## Cs2RbSnSb2 in Ibam
r2SCAN+rVV10 results
volume of the conventional unit cell (Z = 4): 1072 Å³
volume per atom: 44.67 Å³

## TiFe2Co5 in I4/mmm
r2SCAN meta-GGA results
conventional cell volume: 187.8 Å³
number of formula units Z: 2
volume per atom: 11.74 Å³

## VW2 in Fmmm
MACE-MPA-0 (machine-learned potential) results
volume of the conventional unit cell: 185.0 Å³
number of formula units Z: 4

## La2ScMg6 in P6/mmm
r2SCAN meta-GGA results
volume of the unit cell (9 atoms): 240.7 Å³

## IrNiSn4 in P4/mmm
HISS results
unit-cell volume (6 atoms): 121.0 Å³
volume per atom: 20.17 Å³

## SnSi2C in R3m
SevenNet-l3i5 (machine-learned potential) results
cell volume V (hexagonal axes, Z = 3): 213.6 Å³

## SiGeO4 in F-43m
MACE-MPA-0 (machine-learned potential) results
conventional cell volume: 460.4 Å³
number of formula units Z: 4
volume per atom: 19.18 Å³

## FeIr4Zn3 in Im-3m
r2SCAN meta-GGA results
volume of the conventional unit cell: 215.4 Å³
number of formula units Z: 2

## Ba3Ho2OsO9 in P-3m1
r2SCAN meta-GGA results
volume of the unit cell: 228.8 Å³
number of formula units Z: 1

## HgIF in P21/m
HSE06+D3 results
volume of the conventional unit cell (Z = 2): 153.0 Å³

## ZrTaN3 in Pnma
r2SCAN meta-GGA results
unit cell volume (Z = 4): 212.4 Å³

## Mo4SiC2P in P-6m2
PET-OMat-S (machine-learned potential) results
volume of the unit cell: 101.8 Å³
number of atoms in the cell: 8

## K2Pd3Se4 in Fmmm
r2SCAN meta-GGA results
cell volume V (Z = 4): 933.5 Å³

## Ag2SeS4 in Fmm2
DFT (PBE) results
unit cell volume: 1771 Å³
number of formula units Z: 8

## indium(I) bromide (InBr) in Cmcm
revPBE results
remark: it relaxed far from the starting structure
volume of the unit cell: 439.0 Å³
number of formula units Z: 4

## Sc6LuGaO in F-43m
rMS-RPBEl results
unit cell volume (36 atoms): 776.7 Å³

## ordered Mg0.2Zn0.8Se0.2Te0.1S0.7 in Pm
DFT (PBEsol) results
unit cell volume: 425.7 Å³
number of atoms in the cell: 20
volume per atom: 21.29 Å³

## ordered AgBS0.5TeSe0.5 in C2
r2SCAN meta-GGA results
unit-cell volume: 330.5 Å³
number of atoms in the cell: 16

## bismuth selenochloride (BiSeCl) in P21/m
DFT-LDA results
conventional cell volume (6 atoms): 166.6 Å³

## zinc metasilicate (ZnSiO3) in R-3c
MACE-MPA-0 (machine-learned potential) results
volume of the unit cell (hexagonal axes, Z = 6): 260.9 Å³

## Ru2NiAl4 in R-3m
optB86b-vdW results
cell volume (hexagonal axes): 300.4 Å³
number of formula units Z: 3

## CaZnO2 in P3121
rigid-ion Morse (force field) results
cell volume V: 166.6 Å³
number of atoms in the cell: 12

## CaYS2 in P4/mmm
DFT (PBEsol) results
unit cell volume: 84.01 Å³
number of formula units Z: 1

## Y16VMo15O48 in P-1
r2SCAN+U results
unit-cell volume (80 atoms): 984.8 Å³